DFT results

Within HSE06, tetragonal MgAu2SiSe4 [I-42m, tetragonal] is found to have a cell volume V of 395.5 Å³ and a number of formula units Z of 2.
Within PBE, trigonal ferric oxide (Fe2O3) [P3_121, trigonal] is found to have a conventional cell volume (Z = 3) of 236.2 Å³ and a volume per atom of 15.75 Å³.
Within r²SCAN+rVV10, RaIn2Te4 [I422] is found to have a conventional cell volume (Z = 2) of 544.5 Å³.
tetragonal TaPt2Ni [I4/mmm, tetragonal] was studied in rev-vdW-DF2, where its unit cell volume (Z = 2) equals 116.7 Å³ and its volume per atom equals 14.59 Å³.
Within HSE06, LiCaRuGa3 [R3m] is found to have a cell volume (hexagonal axes, 18 atoms) of 317.1 Å³.
CaMnCl6 [R-3] was studied in r2SCAN, where its unit cell volume (hexagonal axes, Z = 3) equals 575.5 Å³.
Within PBEsol, orthorhombic Cs2SnBrCl3I2 [Fmm2, orthorhombic] is found to have a unit cell volume of 1292 Å³ and a number of atoms in the cell of 36.
Within optB88-vdW, hexagonal Zr6PdSi2 [P-62m, hexagonal] is found to have a unit cell volume of 179.6 Å³ and a number of formula units Z of 1.